Sr2YAgCu2O7 (Ima2)
functional: r2SCAN+U
net magnetic moment: 0.00 μB per formula unit

Al<sub>2</sub>BaPd (Cmcm)
functional: DFT-r2SCAN
net magnetic moment: 0.00 μB per formula unit

Bi<sub>2</sub>Cl<sub>4</sub>HgSe<sub>2</sub> (C2/m)
functional: DFT-r2SCAN
net magnetic moment: 0.00 μB per formula unit

ScAgCu2F8 (I-4)
functional: r2SCAN+D3(BJ)-ATM
remark: another spin order may be lower
net magnetic moment: 2.00 μB per formula unit

CsCuO (Cmcm)
functional: DFT-PBE
net magnetic moment: 0.00 μB per formula unit

SrLaCrRuO<sub>6</sub> (P2)
functional: DFT-r2SCAN
net magnetic moment: 0.00 μB per formula unit

CsPdTl (P4/nmm)
functional: DFT-r2SCAN
net magnetic moment: 0.00 μB per formula unit

Cl<sub>3</sub>InNa (P2<sub>1</sub>)
functional: DFT-r2SCAN
net magnetic moment: 0.00 μB per formula unit

PtSiSn (F-43m)
functional: DFT-r2SCAN
net magnetic moment: 0.00 μB per formula unit

Rh2PdPt9 (P4/mmm)
functional: DFT-r2SCAN
net magnetic moment: 6.40 μB per formula unit

AlCo<sub>4</sub>GeIn<sub>2</sub> (Pmmm)
functional: r2SCAN+rVV10
remark: another spin order may be lower
net magnetic moment: 2.69 μB per formula unit

O<sub>3</sub>TlV (Cm)
functional: DFT-r2SCAN
net magnetic moment: 0.00 μB per formula unit

BCaN<sub>3</sub>Sr<sub>2</sub> (P4/mmm)
functional: DFT-r2SCAN
net magnetic moment: 0.00 μB per formula unit

FeLi<sub>2</sub>O<sub>4</sub>Si (P-42m)
functional: r2SCAN+U
net magnetic moment: 0.00 μB per formula unit

Chevrel phase InMo<sub>6</sub>Se<sub>8</sub> (R-3)
functional: DFT-r2SCAN
net magnetic moment: 0.00 μB per formula unit

As<sub>2</sub>O<sub>5</sub>Ti (P-42<sub>1</sub>m)
functional: DFT-HSE06
net magnetic moment: 0.00 μB per formula unit

Bi<sub>2</sub>ClLuS<sub>4</sub> (C2/m)
functional: r2SCAN+rVV10
net magnetic moment: 0.00 μB per formula unit

O<sub>24</sub>Sn<sub>11</sub>V (Pmm2)
functional: DFT-HSE06
remark: another spin order may be lower
net magnetic moment: 0.82 μB per formula unit

Rb2SnTe4 (P-1)
functional: r2SCAN+rVV10
net magnetic moment: 0.00 μB per formula unit

NaO<sub>6</sub>ReSi (P2<sub>1</sub>)
functional: DFT-r2SCAN
net magnetic moment: 0.00 μB per formula unit

In<sub>2</sub>MgO<sub>4</sub> (Pnma)
functional: DFT-r2SCAN
net magnetic moment: 0.00 μB per formula unit

millerite (NiS) (R3m)
functional: DFT-r2SCAN
net magnetic moment: 0.00 μB per formula unit

LiBaI2Br (Cmcm)
functional: DFT-r2SCAN
net magnetic moment: 0.00 μB per formula unit

CeSF (P4/nmm)
functional: DFT-r2SCAN
net magnetic moment: 0.99 μB per formula unit